DFT results

r2SCAN+D3(BJ) gives rhombohedral Sr3Bi2Se4Te2 (R-3m) a hole conductivity effective mass (directional harmonic mean) of 0.723 m₀.